DFT results

WC predicts that CsNaHgS₂ (space group #119) has a formation energy per atom of -0.84 eV per atom.